[HSE06] Ba1 C2 Ca1 O6 [P2_1/m], Si incorporated on the C sublattice (site 2 of 2), 1 out of 8 (remark: doubtful: the cells may differ in a second way, such as a distortion that only some of them made, so their differences needn't come from the stated change): avg. dopant–NN distance (3 neighbors) = 1.591 angstrom